Computed values

Calculations on hexagonal TaB₂ with WC yield a cell volume V (3 atoms) of 27.20 Å³ and a volume per atom of 9.068 Å³.

With GFN1-xTB (tight binding), we obtain for C1 Ge3 Si4 (P4̄3m) a unit cell volume (8 atoms) of 155.9 Å³.